Calculated properties

Mg4ZnO5 (I4/m) | DFT-r2SCAN | cell volume 186.8 Å³ | number of atoms in the cell 20
Al7BSb8 (Imm2) | DFT-r2SCAN | cell volume (Z = 2) 944.1 Å³
NiV2Si (P4/mmm) | HISS | cell volume 47.20 Å³ | number of formula units Z 1 | volume per atom 11.80 Å³
In2AgSc (Fm-3m) | SevenNet-l3i5 (machine-learned potential) | cell volume 345.5 Å³ | number of formula units Z 4
lepidocrocite (FeO2H) (Cmcm) | DFT-r2SCAN | cell volume 139.2 Å³ | number of formula units Z 4
LaAuTe2 (Pnnm) | DFT-HSE06 | cell volume 280.7 Å³ | number of formula units Z 2
SnHfPb2O6 (P4/mmm) | DFT-r2SCAN | cell volume 137.7 Å³ | number of atoms in the cell 10
ZnPd2Zr (Pmmn) | DFT-r2SCAN | cell volume (8 atoms) 128.6 Å³
germane (Imm2) | r2SCAN+D4 | cell volume 115.4 Å³ | number of atoms in the cell 10
LiAlC2N4 (Pnnm) | DFT-PBEsol | cell volume (16 atoms) 157.1 Å³ | volume per atom 9.820 Å³
RbKPdBrCl3 (Pm) | PET-MAD-S 1.6 (machine-learned potential) | cell volume (Z = 1) 222.7 Å³
Al3IrCo2 (P4/mmm) | DFT-r2SCAN | cell volume 72.66 Å³ | number of atoms in the cell 6 | volume per atom 12.11 Å³
OsCa16Si7O32 (Cm) | DFT-r2SCAN | cell volume 1553 Å³ | number of formula units Z 2
Cd3Sr2I10 (R-3m) | HSE06+D3 | cell volume (hexagonal axes) 1674 Å³ | number of atoms in the cell 45
ZrVS4 (C2/m) | r2SCAN+rVV10 | cell volume 244.1 Å³ | number of atoms in the cell 12
Pd5Te8 (P-3m1) | r2SCAN+rVV10 | cell volume 315.5 Å³ | number of atoms in the cell 13